First-principles data

With HSE06, with r2SCAN's spin-orbit correction, we obtain for Ba2MgO3 in C2/c a computed band gap in the photodiode of 5.07 eV.
With HSE06, without spin-orbit coupling, we obtain for wollastonite (calcium metasilicate) in P$\bar{1}$, No. 2 a computed band gap in the photodiode of 6.66 eV.
With HSE06, with r2SCAN's spin-orbit correction, we obtain for tetragonal AgBS$_{2}$ in I$\bar{4}$2d, No. 122 (wavelength: 355, thickness: 2000, diameter: 80, bias: 5, gap: HSE06, bands: semilocal) a computed band gap in the photodiode of 2.99 eV.